DFT results

Within r²SCAN, from the Fermi surface, NdNiAl4Ge2 in R-3m is found to have a mean plasma frequency of 3.42 eV.